When SrAl2O(BO3)2(01-18) (R-3c, no. 167) (outermost layer O, subsurface Al) is calculated with r2SCAN meta-GGA, the outward relaxation of surface O atoms relative to the slab center is 0.13 Å.
When the (001) surface of CaRh2Si2 (I4/mmm) (ending in half a plane of Ca over Si) is calculated with r2SCAN meta-GGA, the outward relaxation of surface Ca atoms relative to the slab center is -0.24 Å.
We ran r2SCAN meta-GGA on the (001) surface of Y3BiO3 (C2/m) (ending in Y over O) and found that its outward relaxation of surface Y atoms relative to the slab center is -0.38 Å.
We ran r2SCAN meta-GGA on W3B2(201) (P4/mbm, no. 127) (outermost layer B, subsurface W) and found that its outward relaxation of surface B atoms relative to the slab center is -0.10 Å.
When ε-Ag3Sn(010) (Pmmn, no. 59) (outermost layer a half-occupied layer of Ag, subsurface AgSn) is calculated with r2SCAN meta-GGA, the outward relaxation of surface Ag atoms relative to the slab center is -0.31 Å.
We ran r2SCAN meta-GGA on Cu2GeTeS2(110) (Imm2, no. 44) (outermost layer a half-occupied layer of Te, subsurface Cu) and found that its outward relaxation of surface Te atoms relative to the slab center is 0.24 Å.
We ran r2SCAN+rVV10 on Rb2AgNbS4(010) (Fddd, no. 70) (outermost layer 2 S, subsurface Rb2AgNb) and found that its outward relaxation of surface S atoms relative to the slab center is -0.22 Å.
When the (001) surface of MnAl2 (Cmcm) (ending in MnAl2 over MnAl2) is calculated with r2SCAN meta-GGA, the outward relaxation of surface Mn atoms relative to the slab center is -0.03 Å and the outward relaxation of surface Al atoms relative to the slab center is 0.07 Å.
We ran r2SCAN meta-GGA on YZnPO(10-14) (R-3m, no. 166) (outermost layer ZnO, subsurface P) and found that its outward relaxation of surface O atoms relative to the slab center is -0.27 Å and its outward relaxation of surface Zn atoms relative to the slab center is -0.35 Å.
When the (210) surface of TaFeP (Pnma) (ending in P over Ta) is calculated with r2SCAN meta-GGA, the outward relaxation of surface P atoms relative to the slab center is 0.02 Å.
When the (21-31) surface of Zn2GeO4 (R-3) (ending in Zn over Zn and O) is calculated with r2SCAN meta-GGA, the outward relaxation of surface Zn atoms relative to the slab center is -0.93 Å.
We ran r2SCAN meta-GGA on Ag2SiO3(011) (P2_12_12_1, no. 19) (outermost layer Ag, subsurface a half-occupied layer of Ag and O) and found that its outward relaxation of surface Ag atoms relative to the slab center is -0.55 Å.